Calculated properties

LiZrRhPb (space group P4mm) | r2SCAN meta-GGA | magnetic moment per formula unit 0.00 μB
ThCr2Si2-type ScCo2Si2 | DFT-LDA | magnetic moment per formula unit 0.00 μB